Simulation summary

Crystal, Symmetry, Functional, Bulk elastic modulus [GPa]
thallium vanadium fluoride TlV15F48, "P-1, #2", r2SCAN+U, 31